{"formula": "PdSn", "sg": "Pnma", "xc": "PBE", "ρ [g/cm³]": 9.35, "signed distance to the hull of all other phases (positive above) [meV per atom]": -40, "cohesion energy [eV per atom]": 3.96, "total density of states (TDOS) at E_F [per eV per atom]": 0.27}
{"formula": "CsZr2Se6", "sg": "Immm", "xc": "PBEsol", "ρ [g/cm³]": 5.61, "total density of states (TDOS) at E_F [per eV per atom]": 0.11}
{"formula": "Re2Os4Ir3Be6", "sg": "I4/mmm", "xc": "r2SCAN", "ρ [g/cm³]": 16.83, "cohesion energy [eV per atom]": 6.44, "total density of states (TDOS) at E_F [per eV per atom]": 0.49}
{"formula": "Ti3H4Se8", "sg": "P-1", "xc": "r²SCAN+D4", "ρ [g/cm³]": 3.93, "signed distance to the hull of all other phases (positive above) [meV per atom]": 36, "total density of states (TDOS) at E_F [per eV per atom]": 0.09}
{"formula": "PaBC", "sg": "Cmcm", "xc": "r2SCAN", "ρ [g/cm³]": 11.02, "signed distance to the hull of all other phases (positive above) [meV per atom]": -60, "cohesion energy [eV per atom]": 7.44, "total density of states (TDOS) at E_F [per eV per atom]": 0.38}
{"formula": "SmCrC2", "sg": "Amm2", "xc": "r2SCAN", "ρ [g/cm³]": 6.94, "total density of states (TDOS) at E_F [per eV per atom]": 0.477}
{"formula": "BeMnVO7", "sg": "P2_1", "xc": "PBE", "ρ [g/cm³]": 2.12, "cohesion energy [eV per atom]": 5.35}
{"formula": "Sb2OS2", "sg": "Pccn", "xc": "r²SCAN+D4", "ρ [g/cm³]": 4.34, "signed distance to the hull of all other phases (positive above) [meV per atom]": 37, "expt.": "Sb2OS2 (kermesite, P-1): density 4.6 g/cm³"}